monoclinic Cs3CuSiTe4 in Cm, No. 8 (temperature: 300) was studied in Boltzmann equation in the hybrid HSE06, where its mean width of the phonons, as a share of their frequency, at 300 K by the Boltzmann equation in HSE06 equals 8.39 %.